Simulation summary

compound  symmetry  functional  result
Ir3Te4  R-3m, rhombohedral  r²SCAN+rVV10  cell volume V (hexagonal axes, Z = 3) 490.2 Å³; volume per atom 23.34 Å³
MoReS2Te2  P3m1, trigonal  LDA  cell volume V 118.6 Å³; number of formula units Z 1